Crystal  Symmetry  Method  Result
rhombohedral Zn3In2Se6  R3  r2SCAN+rVV10  cell volume (hexagonal axes) 831.9 Å³; number of atoms in the cell 33
LiThNTe  R-3m  PET-MAD-S 1.6 (machine-learned potential)  volume of the conventional unit cell (hexagonal axes, 24 atoms) 514.3 Å³; volume per atom 21.43 Å³
LiNbO3-type ZnTiO3  R3c  r²SCAN  unit cell volume (hexagonal axes, Z = 6) 307.8 Å³
tetragonal BaMgIn3  I-4m2  r2SCAN+D3(BJ)-ATM+SOC  volume of the conventional unit cell (Z = 2) 290.0 Å³
orthorhombic Sc3GeSe2  Immm  r²SCAN  cell volume (12 atoms) 247.8 Å³
hexagonal YNi2Ga  P63/mmc  r²SCAN  unit-cell volume (8 atoms) 130.5 Å³
orthorhombic GaNbO4  Cmmm  PET-OMat-S (machine-learned potential)  cell volume 137.2 Å³; number of atoms in the cell 12
monoclinic PdSe2  C2/m  PET-OMat-S (machine-learned potential)  cell volume V (Z = 2) 124.3 Å³
hexagonal Hf6CrSnPb  P-6  PET-OMat-S (machine-learned potential)  unit cell volume 193.3 Å³; number of formula units Z 1
trigonal MgZnTe2  P3m1  PET-OMat-S+D3(BJ) (machine-learned potential)  cell volume V 122.5 Å³; number of formula units Z 1
orthorhombic SrAgBi  Pnma  MACE-MPA-0 (machine-learned potential)  volume of the conventional unit cell 360.4 Å³; number of formula units Z 4
orthorhombic TiNb4In  Cmmm  r²SCAN  unit-cell volume 218.9 Å³; number of atoms in the cell 12; volume per atom 18.24 Å³